formula & symmetry & method & result \\
\hline
Cs₂MnAuBr₆ & I4/mmm, tetragonal & r2SCAN+U+rVV10 & effective density of valence states at 300 K 6.2e+19 per cm³; distance to the next valence band of its spin 0.75 eV; distance to the valence top of the other spin 0.02 eV \\
Ba₂GaSbO₆ & Fm3̄m, cubic & r2SCAN meta-GGA & mean on site force constant (Ba) 144 N/m; mean on site force constant (Ga) 182 N/m; mean on site force constant (Sb) 531 N/m; mean on site force constant (O) 163 N/m \\